Calculated properties

We ran r2SCAN+U on CaMnO(BO3) (#62) and found that its electron effective mass m* is 2.90 m₀.

We ran r2SCAN+U on MnCr2SnO6 (#146) and found that its electron effective mass m* is 1.70 m₀.

We ran r2SCAN+rVV10 on LiMnP2S6 (#15) and found that its electron effective mass m* is 7.70 m₀.

When RbZn2I5 (#5) is calculated with AM05, the electron effective mass m* is 0.38 m₀.

When C13H17N7O (P-1) is calculated with r2SCAN+rVV10, the electron effective mass m* is 8.00 m₀.

When Rb4In2S5 (P-1) is calculated with r2SCAN+rVV10, the electron effective mass m* is 0.35 m₀.

When Mg2BeCd3Te6 (P3m1) (-1.5% biaxial strain in the (0001) plane, other dimensions held) is calculated with r2SCAN, the electron effective mass m* is 0.15 m₀.

When Zn2AsBr (#122) is calculated with vdW-DF-C09, the electron effective mass m* is 0.11 m₀.

We ran HSE06 on AuCuHgSnS4 (#82) and found that its electron effective mass m* is 0.07 m₀.

When SeS (#1) (P = 6 GPa) is calculated with rev-vdW-DF2 (remark: doubtful: it relaxed to a cell whose proportions differ from the given one's by over 8%), the electron effective mass m* is 0.12 m₀.

When Y5AgSe8 (#82) is calculated with mBJ, the electron effective mass m* is 1.02 m₀.

When glaserite-type Rb3Lu(PO4)2 is calculated with r2SCAN, the electron effective mass m* is 0.46 m₀.